DFT results

monoclinic aluminum niobate, missing Nb atom by r²SCAN with HSE06 band edges → number of unpaired electrons per defect of charge -5 0.00
C<sub>9</sub>H<sub>16</sub>B<sub>9</sub>CoP<sub>2</sub> (P-1) by r²SCAN with spin–orbit coupling → spin splitting of the valence band 0.00 meV, valence-band spin-splitting constant 0.00 eV Å, conduction band spin-splitting energy 0.00 meV, conduction-band spin-splitting coefficient α 0.00 eV Å
Ni<sub>2</sub>AuGa (Fm-3m) by r2SCAN meta-GGA → ΔE<sub>f</sub> -0.13 eV atom⁻¹
K<sub>3</sub>ScU<sub>2</sub>Se<sub>6</sub> (C2/m) by r²SCAN+rVV10 → site-resolved magnetic moment (Sc) 0.11 μ_B, site-resolved magnetic moment (U) 2.63 μ_B
Ba2Sr3Si7 (P-62m) by r2SCAN meta-GGA → shear modulus 32.8 GPa, tensile modulus 80.9 GPa, Poisson's coefficient ν 0.23, ρ 3.82 g/cm³, bulk modulus B 50.4 GPa, Ranganathan–Ostoja-Starzewski anisotropy index 0.05
YAuOS (Cmme) by DFT-LDA (remark: doubtful: the gap is so narrow that the bands may be inverted) → directional harmonic mean hole mass ⟨1/m<sub>h</sub>*⟩⁻¹ 0.259 m_e
C<sub>15</sub>H<sub>8</sub>N<sub>2</sub>OS (P2<sub>1</sub>) by r²SCAN+rVV10 → magnitude of C<sub>Q</sub>(S) 26.0 MHz, maximum sulfur nuclear quadrupole resonance (NQR) frequency 13.8 MHz
Ac<sub>2</sub>MgCrO<sub>6</sub> (P2<sub>1</sub>/c) by r²SCAN+U shifted to the HSE06 gap → calculated offset of the absorption onset above the band gap 0.13 eV, direct absorption onset at α = 10 μm⁻¹ 2.77 eV, direct optical absorption coefficient α at λ = 589 nm 0.00 per μm, ideal solar conversion efficiency of a 0.5 micron thick PV cell without phonon-assisted absorption 8.9 %